First-principles data

At the r2SCAN+rVV10 level, tetragonal La5SnSb4 (No. 87) shows a ΔEf of -1.3 eV atom⁻¹.
At the r²SCAN level, monoclinic Hf2Ti2N3 (No. 12) shows a ΔEf of -1.7 eV atom⁻¹.
According to r²SCAN, Ti5Sb3Se (P63/mcm) has a ΔEf of -0.7 eV atom⁻¹.
According to r2SCAN+U+rVV10, cubic Rb2AgFeCl6 (No. 225) has a ΔEf of -1.5 eV atom⁻¹.
At the GGA-PBEsol level, Ru2Ni2Cu3 (R3m) shows a ΔEf of 0.2 eV atom⁻¹.
According to r²SCAN, hexagonal La2Mn3Cu9P7 (No. 174) has a ΔEf of -0.6 eV atom⁻¹.
According to r²SCAN, tetragonal MgSnBi2 (No. 122) (remark: doubtful: it includes the strain energy of another functional's geometry) has a ΔEf of -0.1 eV atom⁻¹.
At the LDA level, tetragonal LaPd2Au (No. 123) shows a ΔEf of -0.7 eV atom⁻¹.